Sc$_{4}$HfAl$_{3}$ (space group #123) / r2SCAN / shear modulus G 46.2 GPa / elastic modulus 117 GPa / Poisson's ratio ν 0.26 / mass per unit volume 4.50 g/cm3 / B 81.8 GPa / universal elastic anisotropy (A$_{U}$) 5.6
Ba2Co(BO3)2 (space group C2/m) / r2SCAN+U / shear modulus G 31.7 GPa / elastic modulus 85.1 GPa / Poisson's ratio ν 0.34 / mass per unit volume 5.42 g/cm3 / B 76.6 GPa / universal elastic anisotropy (A$_{U}$) 4.3
In2SiTe (space group I-42d) / r2SCAN+rVV10 / shear modulus G 22.2 GPa / elastic modulus 57.7 GPa / Poisson's ratio ν 0.30 / mass per unit volume 5.08 g/cm3 / B 48.3 GPa / universal elastic anisotropy (A$_{U}$) 0.60
Ca$_{4}$BiPO (space group #107) / r2SCAN / shear modulus G 38.3 GPa / elastic modulus 92.5 GPa / Poisson's ratio ν 0.21 / mass per unit volume 4.05 g/cm3 / B 52.6 GPa / universal elastic anisotropy (A$_{U}$) 0.05
C3 Cr1 La2 W1 (space group Cm, #8) / r2SCAN / shear modulus G 71.7 GPa / elastic modulus 178 GPa / Poisson's ratio ν 0.24 / mass per unit volume 8.15 g/cm3 / B 115 GPa / universal elastic anisotropy (A$_{U}$) 0.46
V$_{3}$Cr$_{3}$B$_{4}$ (space group #38) / r2SCAN / shear modulus G 219 GPa / elastic modulus 526 GPa / Poisson's ratio ν 0.20 / mass per unit volume 6.31 g/cm3 / B 293 GPa / universal elastic anisotropy (A$_{U}$) 0.02
Li$_{2}$ZrSe$_{3}$ (space group #12) / r2SCAN / shear modulus G 27.7 GPa / elastic modulus 68.2 GPa / Poisson's ratio ν 0.23 / mass per unit volume 4.56 g/cm3 / B 42.1 GPa / universal elastic anisotropy (A$_{U}$) 0.25
PON (space group Pca21) / r2SCAN / shear modulus G 39 GPa / elastic modulus 84 GPa
Cs$_{4}$In$_{2}$S$_{5}$ (space group #2) / r2SCAN+rVV10 / shear modulus G 7.9 GPa / elastic modulus 21.0 GPa / Poisson's ratio ν 0.33 / mass per unit volume 4.06 g/cm3 / B 19.6 GPa / universal elastic anisotropy (A$_{U}$) 1.5
Sc$_{2}$WCoOs$_{4}$B$_{2}$ (space group #10) / r2SCAN / shear modulus G 140 GPa / elastic modulus 357 GPa
Sr$_{2}$Rh$_{6}$As$_{5}$ (space group #139) / r2SCAN / shear modulus G 38.8 GPa / elastic modulus 103 GPa / Poisson's ratio ν 0.32 / mass per unit volume 7.89 g/cm3 / B 87.8 GPa / universal elastic anisotropy (A$_{U}$) 1.7
SrY$_{3}$Zn$_{4}$ (space group #123) / r2SCAN / shear modulus G 31.0 GPa / elastic modulus 78.1 GPa / Poisson's ratio ν 0.26 / mass per unit volume 5.33 g/cm3 / B 54.1 GPa / universal elastic anisotropy (A$_{U}$) 0.39
FeCoAl$_{2}$ (space group #123) / r2SCAN / shear modulus G 107 GPa / elastic modulus 260 GPa / Poisson's ratio ν 0.22 / mass per unit volume 5.86 g/cm3 / B 152 GPa / universal elastic anisotropy (A$_{U}$) 0.32
V$_{2}$Mo$_{2}$O$_{11}$ (space group #166) / r2SCAN+U / shear modulus G 29 GPa / elastic modulus 75 GPa
Hf$_{5}$AuZn$_{4}$ (space group #123) / r2SCAN / shear modulus G 44.5 GPa / elastic modulus 120 GPa / Poisson's ratio ν 0.35 / mass per unit volume 12.5 g/cm3 / B 131 GPa / universal elastic anisotropy (A$_{U}$) 2.8
MgFeGe$_{2}$O$_{6}$ (space group #15) / r2SCAN+U / shear modulus G 63 GPa / elastic modulus 161 GPa
Ag$_{4}$Au$_{5}$ (space group #139) / r2SCAN / shear modulus G 25.5 GPa / elastic modulus 71.7 GPa / Poisson's ratio ν 0.41 / mass per unit volume 15 g/cm3 / B 131 GPa / universal elastic anisotropy (A$_{U}$) 1.1
LiCuMn$_{7}$Te$_{12}$ (space group #164) / r2SCAN / shear modulus G 14 GPa / elastic modulus 37 GPa
La4Y3ScSe8 (space group R-3m) / r2SCAN+rVV10 / shear modulus G 36.8 GPa / elastic modulus 95.8 GPa / Poisson's ratio ν 0.30 / mass per unit volume 6.14 g/cm3 / B 80.7 GPa / universal elastic anisotropy (A$_{U}$) 3.7
NiCrF$_{6}$ (space group #148) / r2SCAN+U / shear modulus G 38.0 GPa / elastic modulus 84.8 GPa / Poisson's ratio ν 0.12 / mass per unit volume 3.99 g/cm3 / B 32.6 GPa / universal elastic anisotropy (A$_{U}$) 2.5
UO3 (space group Pm-3m) / r2SCAN / shear modulus G 65.9 GPa / elastic modulus 174 GPa / Poisson's ratio ν 0.32 / mass per unit volume 6.69 g/cm3 / B 162 GPa / universal elastic anisotropy (A$_{U}$) 6.2; vs experiment: density 6.67 g/cm³ (δ, X-ray)
BaPdSeO$_{6}$ (space group #149) / r2SCAN / shear modulus G 44.9 GPa / elastic modulus 118 GPa / Poisson's ratio ν 0.32 / mass per unit volume 5.41 g/cm3 / B 105 GPa / universal elastic anisotropy (A$_{U}$) 0.93
Er$_{4}$Ni$_{2}$InGe$_{4}$ (space group #12) / r2SCAN / shear modulus G 63.6 GPa / elastic modulus 157 GPa / Poisson's ratio ν 0.24 / mass per unit volume 9.38 g/cm3 / B 99.9 GPa / universal elastic anisotropy (A$_{U}$) 0.24
hexagonal Mn$_{3}$Ge (space group #194) / r2SCAN / shear modulus G 61 GPa
CaMg$_{2}$Al$_{6}$O$_{12}$ (space group #174) / r2SCAN / shear modulus G 137 GPa / elastic modulus 340 GPa / Poisson's ratio ν 0.24 / mass per unit volume 3.96 g/cm3 / B 217 GPa / universal elastic anisotropy (A$_{U}$) 0.19
NbFeCo (space group Imma) / r2SCAN / shear modulus G 87.3 GPa / elastic modulus 226 GPa / Poisson's ratio ν 0.29 / mass per unit volume 8.54 g/cm3 / B 180 GPa / universal elastic anisotropy (A$_{U}$) 0.18
NaZnSb (sodium zinc antimonide) (space group #129) / r2SCAN / shear modulus G 15 GPa / elastic modulus 39 GPa
Ag$_{2}$Sn$_{3}$Se$_{4}$ (space group #12) / r2SCAN+rVV10 / shear modulus G 20.5 GPa / elastic modulus 52.9 GPa / Poisson's ratio ν 0.29 / mass per unit volume 6.64 g/cm3 / B 40.3 GPa / universal elastic anisotropy (A$_{U}$) 2.3
Sr$_{2}$AuAl (space group #11) / r2SCAN / shear modulus G 13.0 GPa / elastic modulus 34.6 GPa / Poisson's ratio ν 0.34 / mass per unit volume 5.23 g/cm3 / B 34.8 GPa / universal elastic anisotropy (A$_{U}$) 0.44
Bi$_{4}$As$_{2}$Se$_{3}$ (space group #164) / r2SCAN+rVV10 / shear modulus G 28.1 GPa / elastic modulus 69.2 GPa / Poisson's ratio ν 0.23 / mass per unit volume 8.06 g/cm3 / B 39.9 GPa / universal elastic anisotropy (A$_{U}$) 1.4
ZrP$_{2}$S$_{8}$ (space group #118) / r2SCAN+rVV10 / shear modulus G 6.8 GPa / elastic modulus 18.2 GPa / Poisson's ratio ν 0.33 / mass per unit volume 2.45 g/cm3 / B 15.7 GPa / universal elastic anisotropy (A$_{U}$) 3.9
Sr$_{4}$MgGa$_{2}$ (space group #166) / r2SCAN / shear modulus G 12.9 GPa / elastic modulus 32.7 GPa / Poisson's ratio ν 0.27 / mass per unit volume 3.51 g/cm3 / B 23.6 GPa / universal elastic anisotropy (A$_{U}$) 0.77